crystal	symmetry	case	theory	remark	electronic heat capacity coefficient [mJ/(mol K²)]
(001)-oriented TaNbC<sub>2</sub> surface	I4<sub>1</sub>/amd	4.4 Å thin film	PBEsol+DMFT	-	3.664
Al<sub>4</sub>PtNi	Cmmm	-	PBEsol+DMFT	-	5.880
TiCoP	Pnma	(010) surface, 3.5 Å film	PBEsol+DMFT	-	9.465
(0001)-oriented SnNi<sub>2</sub>Se<sub>3</sub> surface	P-3m1	10.1 Å thin film	PBEsol+DMFT	-	16.032
CoIr<sub>2</sub>Si<sub>4</sub>	C2/m	in the unit cell of CoIr<sub>2</sub>Ge<sub>4</sub>	PBEsol+DMFT	-	11.774
CoAgCu<sub>5</sub>	R3m	-	PBEsol+DMFT	-	42.245
CoGe<sub>2</sub>	I4/mcm	-	PBEsol+DMFT	-	3.783
TiVSTe<sub>3</sub>	P3m1	-	PBEsol+DMFT	-	48.420
orthorhombic BaVS<sub>3</sub>	-	-	PBEsol+DMFT	-	26.935
NiAl	Pmmn	-	PBEsol+DMFT	-	3.164
Co<sub>2</sub>AlGe<sub>2</sub>	P-3m1	(0001) biaxial strain, ε = +2%	PBEsol+DMFT	-	4.830
V2ReS3Se3	Cm	on the lattice of Mo2ReS3Se3	PBEsol+DMFT	-	22.509
LiPd<sub>2</sub>Sb	Fm-3m	-	PBEsol+DMFT	-	3.428
TiCo<sub>2</sub>Ge	P4/mmm	-	PBEsol+DMFT	-	14.096
FePd<sub>2</sub>Se<sub>2</sub>	Ibam	[010] axis strained uniaxially by -2.4%	PBEsol+DMFT	-	8.160
MgPt4PdSb	P4/mmm	-	PBEsol+DMFT	-	5.271
LuCoNiAs<sub>2</sub>	P4/nmm	-	PBEsol+DMFT	-	7.075
RhLi2Ga	P4/mmm	-	PBEsol+DMFT	-	3.552
La<sub>2</sub>Rh<sub>3</sub>Hg	R-3m	-	PBEsol+DMFT	-	12.534
V<sub>5</sub>Te<sub>2</sub>	I4/mmm	-	PBEsol+DMFT	-	25.144
WMoSTe<sub>3</sub>	P3m1	-	PBEsol+DMFT	-	0.666
PtSnV<sub>2</sub>Se<sub>8</sub>	C2/m	-	PBEsol+DMFT	-	63.96
Sc<sub>4</sub>ZrTiO<sub>2</sub>	P-3m1	2/2 superlattice	PBEsol+DMFT	doubtful: the k-mesh, or the interpolation on it, may be too coarse	15.224
kotulskite (PdTe)	P63/mmc	(10-10) surface, 3.6 Å film	PBEsol+DMFT	-	3.462